{"compound": "BAlN2", "space_group": "R3m", "method": "PET-OMAD-S (machine-learned potential)", "cell volume (hexagonal axes) [Å³]": 195.7, "number of atoms in the cell": 24, "volume per atom [Å³]": 8.154}
{"compound": "K2TaNbO6", "space_group": "Pm", "method": "GGA-PBEsol", "cell volume V [Å³]": 127.4, "number of formula units Z": 1, "volume per atom [Å³]": 12.74}
{"compound": "CaCdGa3", "space_group": "F222", "method": "vdW-DF3-opt2", "unit cell volume [Å³]": 416.8, "number of formula units Z": 4}
{"compound": "La3Ni2B2N3", "space_group": "I4/mmm", "method": "PET-OMat-S (machine-learned potential)", "volume of the unit cell [Å³]": 283.5, "number of atoms in the cell": 20}